DFT results

CaRh2O4 (Pnma) was studied in r2SCAN meta-GGA, where its vibrational entropy S_vib at T = 50 K equals 3.5 J/(mol K), its vibrational entropy S_vib at T = 100 K equals 21.0 J/(mol K), its vibrational entropy S_vib at T = 200 K equals 70.0 J/(mol K), its vibrational entropy S_vib at T = 298 K equals 116.9 J/(mol K), its vibrational entropy S_vib at T = 600 K equals 220.5 J/(mol K) and its vibrational entropy S_vib at T = 1000 K equals 305.2 J/(mol K). KZnCO3F (P-6c2, no. 188) was studied in r2SCAN meta-GGA, where its vibrational entropy S_vib at T = 50 K equals 13.3 J/(mol K), its vibrational entropy S_vib at T = 100 K equals 46.9 J/(mol K), its vibrational entropy S_vib at T = 200 K equals 109.2 J/(mol K), its vibrational entropy S_vib at T = 298 K equals 155.4 J/(mol K), its vibrational entropy S_vib at T = 600 K equals 252.7 J/(mol K) and its vibrational entropy S_vib at T = 1000 K equals 333.9 J/(mol K). Within PBEsol+DMFT, hexagonal tricobalt nitride (Co3N) (-1.5% biaxial strain in the (11-20) plane) is found to have an electronic specific-heat coefficient γ of 39.656 mJ/(mol K²). Within r2SCAN meta-GGA, Au3Ni13 (Amm2, no. 38) is found to have an energy above the hull (EAH) of 103 meV per atom, a cohesive energy of 4.32 eV per atom, a Fermi-level density of states of 1.15 per eV per atom, an unrenormalized Sommerfeld coefficient γ_0 of 43.4 mJ/(mol K²), a ρ of 11.75 g/cm³ and a formation energy with SOC of 0.088 eV per atom. Rh2BaGe2 (I4/mmm, no. 139) was studied in r2SCAN meta-GGA, where its C_V at 50 K equals 41.5 J/(mol K), its C_V at 100 K equals 82.0 J/(mol K), its C_V at 200 K equals 110.5 J/(mol K), its C_V at 298 K equals 118.0 J/(mol K), its C_V at 600 K equals 123.0 J/(mol K) and its C_V at 1000 K equals 124.0 J/(mol K). Within a learned potential, harmonic, at constant volume, without any electrons' part, on a structure that the potential relaxed and DFT didn't, Ti6Sn5 (P63/mmc) is found to have a MLIP harmonic C_V(298 K) of 257 J/(mol K). Within r2SCAN meta-GGA, ZnAg2Zr (F-43m, no. 216) is found to have an energy above the hull (EAH) of 80 meV per atom, a cohesive energy of 3.32 eV per atom, a Fermi-level density of states of 0.39 per eV per atom, an unrenormalized Sommerfeld coefficient γ_0 of 3.68 mJ/(mol K²) and a ρ of 8.85 g/cm³. SrGaZr2N4 (Cmcm) was studied in r2SCAN meta-GGA, where its energy above the hull (EAH) equals 75 meV per atom, its cohesive energy equals 5.77 eV per atom, its Fermi-level density of states equals 0.19 per eV per atom, its unrenormalized Sommerfeld coefficient γ_0 equals 3.68 mJ/(mol K²) and its ρ equals 6.19 g/cm³.